According to r²SCAN, Pd3Te2 in Cmcm has an elastic shear modulus of 26.0 GPa, an E of 72.4 GPa, a Poisson's ratio σ of 0.39, a D_calc of 9.62 g/cm³, a bulk modulus (K) of 113 GPa and a universal anisotropic index of 0.18. In experiments on it, the density is 9.87 g/cm³ (Rh3Te2 type, X-ray density, X-ray diffraction).
According to vdW-DF-cx, β′-CuZn has an isotropic shear modulus of 35.1 GPa, an E (polycrystalline average) of 96.7 GPa, a Poisson's ratio of a randomly oriented polycrystal of 0.378, a C11 of 139 GPa, a C12 of 128 GPa and a C13 of 128 GPa. When it is measured, the shear modulus is 36.9 GPa (298 K, Hill average of single-crystal elastic constants, ultrasonic), the Poisson's ratio is 0.356 (298 K, adiabatic, Hill average of single-crystal elastic constants, ultrasonic), the C11 is 129.1 GPa (bcc, single crystal, ordered) and the C12 is 110 GPa (B2, single crystal, 298 K). When CuZn (bcc) is measured, the Young's modulus is 98.067 GPa (polycrystal).
At the r²SCAN level, As2AuPd8 in #12 shows a Fermi-level density of states g(EF) in the presence of SOC of 0.42 per eV per atom.
At the r²SCAN + spin-orbit coupling level, n-type conduction in Sb2SnTe4 in #166 (remark: The undoped crystal's own electrons and holes change the coefficient by 10 μV/K or more up to 10¹⁸ per cm³ at 300 K, up to 10¹⁹ at 600 K and up to 10²⁰ at 900 K, and the second set's often at heavier doping and lower temperature too. Those values, of which some even have their sign reversed, hang on the gap, and on giving electrons and holes the same relaxation time. r2SCAN usually makes a gap too narrow. HSE06 gives these bands a gap of 0.12 eV) shows a Seebeck coefficient (1e+18 cm⁻³ doping, 900 K) of 81 μV K⁻¹, a Seebeck coefficient (1e+20 cm⁻³ doping, 900 K) of -172 μV K⁻¹ and a Seebeck coefficient (1e+21 cm⁻³ doping, 900 K) of -140 μV K⁻¹.
At the r²SCAN level, InMg2N4Sb in #31 shows a Sb a-axis RMS displacement at 298 K of 0.059 Å, a √⟨u_b²⟩ of Sb at 298 K of 0.061 Å, a 298 K rms displacement ⟨u_c²⟩^(1/2) of antimony atoms of 0.062 Å, a N a-axis RMS displacement at 298 K of 0.073 Å, a √⟨u_b²⟩ of N at 298 K of 0.073 Å and a 298 K rms displacement ⟨u_c²⟩^(1/2) of nitrogen atoms of 0.075 Å.
At the HSE06 level, a random mixed crystal of GaP0.511Sb0.489 in #216 shows a calculated E_gap with SO coupling of 1.20 eV, a calculated band-gap bowing of 2.22 eV and a band gap bowing with SOC of 2.30 eV.
At the r²SCAN+rVV10 with HSE06 band edges level, R-3m LiRhO2(0001) on R-3c Al2O3(01-12) shows a valence band offset of LiRhO2 with respect to Al2O3 of 1.98 eV and a conduction band offset of LiRhO2 with respect to Al2O3 of -2.83 eV.
According to r²SCAN + spin-orbit coupling, BiInS3 in #11 (remark: The undoped crystal's own electrons and holes change the coefficient by 10 μV/K or more up to 10¹⁸ per cm³ at 900 K, and the second set's often at heavier doping and lower temperature too. Those values hang on the gap, and on giving electrons and holes the same relaxation time. r2SCAN usually makes a gap too narrow. HSE06 gives these bands a gap of 1.39 eV) has a relaxation-time-normalized electrical conductivity of the undoped crystal at 600 K of 0.00023 ×10¹⁸ per Ω m s and a relaxation-time-normalized electrical conductivity of the undoped crystal at 900 K of 0.013 ×10¹⁸ per Ω m s.
At the r²SCAN+rVV10 level, C10H10Br2Cl4CoN2 in #2 shows a net magnetic moment μ of 0.10 μ_B/atom.
At the r²SCAN+rVV10 shifted to the HSE06 gap level, Rb4LaAc3S8 in R-3m shows an ordinary index no at 589 nm (E ⊥ c) of 2.20 and an index of refraction along c at a wavelength of 589 nm of 2.09.
According to r²SCAN+rVV10, Ca6Te5 in C2/m has a B/G of 1.52, a longitudinal sound velocity of 4.13 km/s, a transverse acoustic velocity of 2.45 km/s, a mean sound velocity vm of 2.71 km/s, a Debye characteristic temperature of 250 K and a minimum lattice thermal conductivity κ_min of 0.48 W/(m·K).
At the SevenNet-l3i5 (machine-learned potential) level, Al6NbZr in #12 shows a B0 of 116 GPa.
At the GGA-PBEsol level, MgPb2Se5Sn2 in #160 (lattice parameters set to MgPb2Sn2S5 values) shows an electronic density of states near the Fermi level (within about 0.2 eV) of 0.061 states/eV per atom.
According to r²SCAN, ordered Hf1.5Zr0.5Si in #42 has an intensity reflection coefficient at 450 nm of 47 %, an intensity reflection coefficient at 550 nm of 49 %, an intensity reflection coefficient at 633 nm of 50 % and an intensity reflection coefficient at 650 nm of 50 %.
At the r²SCAN level, ordered ScTe0.5Se0.375S0.125 in #166 shows a calculated energy band gap of 0.00 eV.
At the r²SCAN level, GeHfO8Zr2 in #35 shows a lowest zone-center optical phonon frequency (negative if imaginary) of 77.97 cm^-1, an ε∞ (isotropic average) of 4.537 and a zero-frequency electronic refractive index (directional average) of 2.130.